Compound	Symmetry	Theory	Result
Ba2Pt2Ga	C2/c	r²SCAN	density of states at the Fermi energy 0.21 per eV per atom
Rb3Li2HgF9	P-3m1	HSE06	theoretical smallest direct band-gap energy E<sub>g</sub>,dir 1.57 eV